Simulation summary

CsBrF4 [I4/mcm] | HSE06 | cell volume V 558.2 Å³ | number of atoms in the cell 24
FeNi2Ag [R-3m] | r2SCAN | unit cell volume (hexagonal axes) 152.6 Å³ | number of atoms in the cell 12
FeCl3 [R-3] | PBE+U | volume of the conventional unit cell (hexagonal axes) 682.3 Å³ | number of formula units Z 6
rock-salt LuS [Fm-3m] | SOGGA | unit cell volume (Z = 4) 148.4 Å³
BaAg2 [P6/mmm] | HSE06 | cell volume (Z = 1) 92.35 Å³ | volume per atom 30.78 Å³
Pd2S [Immm] | r²SCAN+rVV10 | cell volume (6 atoms) 93.24 Å³
wurtzite CdO | r2SCAN | volume of the conventional unit cell 65.74 Å³ | number of formula units Z 2
Bi [P63/mmc] | PBE | unit cell volume (2 atoms) 63.40 Å³ | volume per atom 31.70 Å³
ScSe [P-6m2] | LDA | cell volume 38.56 Å³ | number of atoms in the cell 2 | volume per atom 19.28 Å³
Mo3Mn3IrPt [Pm] | PBE | unit cell volume (8 atoms) 110.4 Å³
VRe [Imma] | r2SCAN | unit cell volume (8 atoms) 110.6 Å³
half-Heusler LuPtBi | r²SCAN0 | cell volume V 286.4 Å³ | number of formula units Z 4
Ge2AsS2 [C2/m] | vdW-DF-cx | volume of the conventional unit cell 436.4 Å³ | number of formula units Z 4
rutile RuO2 | PBE | unit cell volume (6 atoms) 64.57 Å³
Ba4NiO5 [Immm] | r2SCAN | volume of the unit cell 367.8 Å³ | number of atoms in the cell 20
KGaTe2 [I-42d] | PET-OMat-S (machine-learned potential) | unit cell volume 610.1 Å³ | number of formula units Z 4
Ba3GeO [Pnma] | r2SCAN | cell volume 621.3 Å³ | number of atoms in the cell 20 | volume per atom 31.07 Å³
Y2Fe2CGe2 [C2/m] | MACE-MPA-0 (machine-learned potential) | unit cell volume (Z = 2) 227.0 Å³ | volume per atom 16.21 Å³
Sc2GaN3 [P-3m1] | vdW-DF-C09 | cell volume (Z = 1) 64.15 Å³
ZrGa2 [Cmmm] | PBE | cell volume V (Z = 4) 216.6 Å³ | volume per atom 18.05 Å³
LiLaZn2Ge2 [P-3m1] | r2SCAN | unit cell volume 114.1 Å³ | number of formula units Z 1 | volume per atom 19.02 Å³
Zn2NH [R-3m] | r2SCAN | cell volume (hexagonal axes) 122.0 Å³ | number of atoms in the cell 12 | volume per atom 10.17 Å³
Ga2SnGeSe2 [Cm] | rVV10 | unit cell volume (12 atoms) 331.8 Å³
AgAuSn [F-43m] | LDA | volume of the unit cell (Z = 4) 256.2 Å³